With HISS, we obtain for rock-salt lead monotelluride (on the r2SCAN+rVV10 structure) a calculated E_g (direct) of 1.26 eV. In experiments on PbTe (Fm-3m), the smallest direct gap is 0.32 eV (rocksalt, 300 K, direct).